DFT results

LaCu4Ga [#65] by DFT (r2SCAN) → shear modulus 42 GPa, Young's modulus 111 GPa
Sc4Ir3Al16 [#123] by DFT (r2SCAN) → shear modulus 63.7 GPa, Young's modulus 160 GPa, Poisson ratio 0.26, density 4.99 g/cm³, hydrostatic bulk modulus 110 GPa, universal anisotropy index 0.44
Mg7Zr [Fm-3m] by DFT (r2SCAN) → shear modulus 19.1 GPa, Young's modulus 50.5 GPa, Poisson ratio 0.32, density 2.40 g/cm³, hydrostatic bulk modulus 46.4 GPa, universal anisotropy index 7.0
CaPb31Se32 [#221] by r2SCAN+rVV10 → shear modulus 30 GPa, Young's modulus 77 GPa
TmPdGa [#62] by DFT (r2SCAN) → shear modulus 28.8 GPa, Young's modulus 79.6 GPa, Poisson ratio 0.38, density 10.1 g/cm³, hydrostatic bulk modulus 109 GPa, universal anisotropy index 1.3
zinc disulfate [#2] by DFT (r2SCAN) → shear modulus 20.9 GPa, Young's modulus 51.8 GPa, Poisson ratio 0.24, density 3.03 g/cm³, hydrostatic bulk modulus 26.1 GPa, universal anisotropy index 1.6
Cs3MnI5 [#140] by r2SCAN+U+rVV10 → shear modulus 6.8 GPa, Young's modulus 17.1 GPa, Poisson ratio 0.25, density 4.34 g/cm³, hydrostatic bulk modulus 11.4 GPa, universal anisotropy index 0.90
ordered SiTe0.5S1.5 [#4] by r2SCAN+rVV10 → shear modulus 8 GPa, Young's modulus 20 GPa
Cs2Sc2Sb2S [#139] by r2SCAN+rVV10 → shear modulus 16.8 GPa, Young's modulus 42.5 GPa, Poisson ratio 0.26, density 4.48 g/cm³, hydrostatic bulk modulus 26.1 GPa, universal anisotropy index 4.9
K2Pt(NO2)4Br2 [P21/c] by DFT (r2SCAN) → shear modulus 10.7 GPa, Young's modulus 27.0 GPa, Poisson ratio 0.26, density 3.56 g/cm³, hydrostatic bulk modulus 18.5 GPa, universal anisotropy index 0.34
YBe2 [#191] by DFT (r2SCAN) → shear modulus 40 GPa, Young's modulus 103 GPa
Zr3Ru3Ge2Si [#189] by DFT (r2SCAN) → shear modulus 103 GPa, Young's modulus 262 GPa, Poisson ratio 0.28, density 8.52 g/cm³, hydrostatic bulk modulus 195 GPa, universal anisotropy index 0.10
Ca2YIn [#99] by DFT (r2SCAN) → shear modulus 17.6 GPa, Young's modulus 43.9 GPa, Poisson ratio 0.25, density 3.47 g/cm³, hydrostatic bulk modulus 29.1 GPa, universal anisotropy index 2.2
Au2AlSn [#11] by DFT (r2SCAN) → shear modulus 21.2 GPa, Young's modulus 59.2 GPa, Poisson ratio 0.40, density 11.6 g/cm³, hydrostatic bulk modulus 93.7 GPa, universal anisotropy index 3.0
Fe5Rh3 [Im-3m] by DFT (r2SCAN) → shear modulus 105 GPa, Young's modulus 269 GPa, Poisson ratio 0.29, density 9.35 g/cm³, hydrostatic bulk modulus 209 GPa, universal anisotropy index 0.22
K2CoWO2(PO4)2 [P41212] by r2SCAN+U → shear modulus 42.8 GPa, Young's modulus 108 GPa, Poisson ratio 0.27, density 3.94 g/cm³, hydrostatic bulk modulus 76.9 GPa, universal anisotropy index 0.11
Hf3Se2 [#194] by r2SCAN+D4 → shear modulus 79 GPa, Young's modulus 197 GPa
C40H24F4N2O8Rh2 [#2] by r2SCAN+rVV10 → shear modulus 4.4 GPa, Young's modulus 11.6 GPa, Poisson ratio 0.31, density 1.66 g/cm³, hydrostatic bulk modulus 9.6 GPa, universal anisotropy index 4.1
Sr2Mg5Zn12 [#166] by DFT (r2SCAN) → shear modulus 32.9 GPa, Young's modulus 81.1 GPa, Poisson ratio 0.23, density 5.05 g/cm³, hydrostatic bulk modulus 50.3 GPa, universal anisotropy index 0.19
La3V2N6 [#139] by DFT (r2SCAN) → shear modulus 87 GPa, Young's modulus 222 GPa
BaYS2F [#123] by r2SCAN+rVV10 → shear modulus 39.3 GPa, Young's modulus 99.1 GPa, Poisson ratio 0.26, density 4.18 g/cm³, hydrostatic bulk modulus 69.2 GPa, universal anisotropy index 1.1
Y4Co3Zn [Pmm2] by DFT (r2SCAN) → shear modulus 26.5 GPa, Young's modulus 69.7 GPa, Poisson ratio 0.32, density 5.73 g/cm³, hydrostatic bulk modulus 61.9 GPa, universal anisotropy index 0.64
low-cristobalite AlPO4 [C2221] by DFT (r2SCAN) → shear modulus 30.8 GPa, Young's modulus 50.4 GPa, Poisson ratio -0.18, density 2.29 g/cm³, hydrostatic bulk modulus 12.1 GPa, universal anisotropy index 1.4; vs experimental value: density 2.28 g/cm³ (orthorhombic (pseudotetragonal), calculated from X-ray cell); AlPO4 (berlinite, P3121): shear modulus 33 GPa (single crystal, 298 K, isotropic average), bulk modulus 36 GPa (single crystal, isothermal, pressure derivative assumed 4, static compression); AlPO4 (α-quartz type, P3121): Poisson's ratio 0.09 (298 K, Hill average from single-crystal constants, ultrasonic pulse)
Li16Cu5Al11 [#216] by DFT (r2SCAN) → shear modulus 43 GPa, Young's modulus 102 GPa